Simulation summary

rhombohedral O12 Re2 Sr4 Zn1 in R-3m; r2SCAN; density 6.83 g/cm^3
rhombohedral Al2 O6 Ru1 V1 in R3; r²SCAN+U; magnetic moment 0.00 μB per atom
orthorhombic C10H10F6N2Ti in Ibam; r²SCAN+rVV10; calculated minimum direct band gap 3.77 eV
tetragonal Fe7 O12 Zn2 in I41/amd; r²SCAN+U; on-site magnetic moment m_Zn 0.03 μB
rhombohedral Be1 F4 Sn1 in R3; HSE06; calculated minimum direct band gap 5.77 eV
orthorhombic Ba1 Cu1 La1 Te3 in Pnma; r2SCAN; high-frequency dielectric constant ε∞ (r2SCAN) 7.75
tetragonal Al1 Cr2 Ga2 La3 O12 in I41/acd; r2SCAN; magnetic moment 0.00 μB per atom
rhombohedral Cl6 Na1 Rb1 Sr2 in R3; PBEsol; arithmetic mean of the Voigt and Reuss shear moduli 7.57 GPa; VRH Young's modulus 20.36 GPa; C11 32.70 GPa; C12 18.81 GPa; C13 17.00 GPa